Crystal, Symmetry, Method, Remark, Result
NaInP, P-1, DFT (LDA), -, cell volume (Z = 2) 136.9 Å³
Pt2Sr2Sb, C2/c, r2SCAN+rVV10, -, cell volume 487.8 Å³; number of atoms in the cell 20
chalcopyrite CuInSe2, I-42d, PBE+D3, -, cell volume (16 atoms) 390.4 Å³
Ga3Bi2La3O12, P1, DFT-r2SCAN, -, cell volume (20 atoms) 273.2 Å³
Sn4AgAu2, R-3m, OFR2, -, "cell volume (hexagonal axes, 21 atoms) 492.6 Å³"
GaMn4Ge3, R3, DFT-PBEsol, -, "cell volume (hexagonal axes, 24 atoms) 307.1 Å³"
wurtzite MgO, -, rigid-ion Morse (force field), -, cell volume (Z = 2) 48.24 Å³
NiFe4, R-3m, DFT-r2SCAN, -, cell volume (hexagonal axes) 177.4 Å³; number of formula units Z 3; volume per atom 11.83 Å³
K11Rb3Br14, Imm2, r2SCAN+rVV10, -, cell volume (56 atoms) 2172 Å³; volume per atom 38.79 Å³
Ag4PtNb, F-43m, PET-OMat-S (machine-learned potential), -, cell volume 421.6 Å³; number of atoms in the cell 24
NbScBa2O6, Amm2, MACE-MPA-0 (machine-learned potential), -, cell volume (20 atoms) 294.2 Å³
HgAgCsSe2, I-4m2, DFT-PBEsol, -, cell volume 277.4 Å³; number of formula units Z 2
CsCdCO3F, P-6m2, r2SCAN+D4, -, cell volume 109.6 Å³; number of formula units Z 1
Sc2HfGa, P4/mmm, DFT-r2SCAN, -, cell volume 83.88 Å³; number of formula units Z 1
GaInAl2N4, Cm, DFT-PBE, -, cell volume 194.9 Å³; number of atoms in the cell 16
PdNiRb2Cs2Se4, Pmm2, DFT-PBEsol, -, cell volume (10 atoms) 292.5 Å³
RbGdO2, R-3m, DFT-r2SCAN, -, "cell volume (hexagonal axes, 12 atoms) 212.5 Å³"
Pt2In, P63/mmc, DFT-HSE06, -, cell volume (6 atoms) 101.1 Å³
Al2FeVMn2Ti2, P-4m2, DFT-r2SCAN, doubtful, cell volume 113.8 Å³; number of formula units Z 1
Y2MgB6, P6/mmm, DFT (LDA), -, cell volume (9 atoms) 97.52 Å³
hexagonal InGaO3, P63/mmc, PBE+D3(BJ), -, cell volume 119.6 Å³; number of formula units Z 2
ZnHg3Se3Te, Pm, DFT-HSE06, -, cell volume (8 atoms) 234.0 Å³
VNbCe2O8, I-4, DFT-PBEsol, -, cell volume 306.2 Å³; number of atoms in the cell 24
HgBeGe2As4, Fmm2, DFT-r2SCAN, -, cell volume 716.1 Å³; number of atoms in the cell 32
Ag4SrGe3, P4/mmm, MACE-MPA-0 (machine-learned potential), -, cell volume (8 atoms) 172.2 Å³; volume per atom 21.53 Å³
Li5AgIn4Al2Te12, C2, DFT-r2SCAN, -, cell volume 1556 Å³; number of atoms in the cell 48
Nd2Zn17, R-3m, DFT-r2SCAN, -, "cell volume (hexagonal axes, 57 atoms) 906.3 Å³"
C40 TaSi2, -, DFT-r2SCAN, -, cell volume 129.7 Å³; number of atoms in the cell 9
CuAg2Mg, I-4m2, DFT-r2SCAN, -, cell volume (Z = 2) 127.7 Å³; volume per atom 15.97 Å³
Bi2NbTa, Pmm2, DFT-PBEsol, -, cell volume 178.8 Å³; number of formula units Z 2; volume per atom 22.35 Å³
InCuAg, I4/mmm, PET-MAD-S 1.6 (machine-learned potential), -, cell volume (12 atoms) 214.2 Å³
zeta′-GaAg2, -, DFT-PBE, -, cell volume 156.2 Å³; number of atoms in the cell 9